DFT results

formula & symmetry & method & result \\
\hline
In4Sb2S9 & P-3c1 & r2SCAN & unit cell volume 704.1 Å³; number of formula units Z 2 \\
NaBO2 & Pa-3 & PBE & conventional cell volume 218.7 Å³; number of formula units Z 4 \\
Fe3Al2Si4 & Cmcm & PET-OMat (a learned potential that was trained on PBE), at its own relaxed structure and not DFT's & unit cell volume (36 atoms) 450.0 Å³ \\
LaCa4Mg & P4/mmm & r2SCAN & unit cell volume 231.3 Å³; number of formula units Z 1 \\
Ca3Au4 & R-3 & PBE & cell volume V (hexagonal axes, 42 atoms) 1001 Å³ \\
Na2AgAl3O6 & C2/m & PBE & cell volume (Z = 2) 245.3 Å³ \\
ordered CdSe0.4Te0.6 & I-4m2 & PBE & volume of the unit cell 671.2 Å³; number of atoms in the cell 20; volume per atom 33.56 Å³ \\
HfPdCu & I4mm & HISS & unit cell volume (6 atoms) 96.12 Å³ \\